Task: estimate the r2SCAN+U result for the (110) surface of Mg2Ni3O8 (space group C2/m) (no spin).
Answer: surface energy per unit area 1.8 J/m²

Task: estimate the DFT-r2SCAN result for Sr$_{2}$NiGe$_{3}$ (space group Fmmm).
Answer: EFG V$_{zz}$ (Ni) 1.82 ×10²¹ V/m², (V$_{xx}$ − V$_{yy}$)/V$_{zz}$ at the Ni site 0.47, Ni NQCC (absolute value) 7.14 MHz and highest Ni NQR frequency 3.70 MHz

Q: What does r2SCAN+U+rVV10 give for Ag$_{2}$VO(SO$_{4}$)$_{2}$ (space group Cc)?
A: The calculated E$_{g}$^dir is 2.50 eV.

Task: estimate the DFT-PBEsol result for SrScF$_{5}$ (space group P$\bar{1}$) (remark: doubtful).
Answer: directional harmonic mean hole mass ⟨1/m$_{h}$*⟩⁻¹ 1.557 m_0

Q: What does DFT-r2SCAN give for Ba$_{4}$Ir (space group Fdd2)?
A: The Bader volume averaged over Ba sites is 52.5 Å³ and the Bader volume averaged over Ir sites is 48.7 Å³.

Q: What does PET-OMat-S (machine-learned potential) give for LaIr$_{2}$GeSi (space group I4mm)?
A: The volume per atom is 18 Å3/atom.

Task: estimate the r2SCAN+U result for Ac$_{5}$Np$_{2}$O$_{12}$ (space group P1).
Answer: Np–O nearest-neighbor distance 2.05 angstrom and Ac–O nearest-neighbor distance 2.52 angstrom

Q: What does r2SCAN shifted to the HSE06 gap give for Sr$_{3}$CdPdO$_{6}$ (space group R$\bar{3}$c)?
A: The ordinary-ray index of refraction at a wavelength of 589 nm is 2.18 and the index of refraction along c at a wavelength of 589 nm is 2.28.

Task: estimate the DFT-HSE06 result for Ag$_{5}$AuF$_{4}$ (space group Cm).
Answer: calculated E$_{gap}$ 2.0 eV

Q: What does r2SCAN+rVV10 give for LiCa2PaTe4 (space group P2/m)?
A: The DOS at the Fermi level (SOC included) is 0.32 per eV per atom.

Q: What does DFT-r2SCAN give for Cu$_{3}$O (space group P6$_{3}$22)?
A: The lowest zone-centre optic mode frequency (negative when imaginary) is 75.38 1/cm.

Task: estimate the r2SCAN+rVV10 result for NaCa$_{2}$ScTe$_{4}$ (space group P2/m).
Answer: energy above the hull (EAH) 63 meV/atom, E$_{coh}$ 4.08 eV/atom, mass per unit volume 4.59 g/cm3 and E$_{form}$ (SOC) -1.597 eV/atom

Q: What does DFT-r2SCAN give for Ta6GaAl (space group P-6m2)?
A: The mass per unit volume is 14.07 g/cm3, the mean distance to the closest neighbouring atom is 2.875 angstrom, the lattice constant a is 5.796 angstrom, the c-axis lattice parameter is 4.798 angstrom and the average of the 12 shortest interatomic distances from the Ta site is 2.910 angstrom.

Q: What does rev-vdW-DF2 give for a 2D sheet of niobium disulfide (NbS$_{2}$) (space group R$\bar{3}$m) (4 monolayers)?
A: The cleavage energy is 0.4 J/m².

Task: estimate the DFT-r2SCAN result for MgCrN2 (space group P63/mmc) (at 300 K).
Answer: phonon frequency at 50% of cumulative κ$_{lat}$ (grain size 100 nm) 229 1/cm and phonon frequency at 90% of cumulative κ$_{lat}$ (grain size 100 nm) 393 1/cm

Task: estimate the r2SCAN+rVV10 result for Ti$_{3}$AsTe$_{3}$ (space group P6$_{3}$/m) (remark: metallic, and in good metals electrons carry most of the heat).
Answer: K/μ 1.45, longitudinal sound velocity 4.19 km/s, shear sound velocity 2.51 km/s, mean sound velocity v$_{m}$ 2.78 km/s, Debye temperature T$_{D}$ 283 K and κ$_{ph}$,min 0.60 W/mK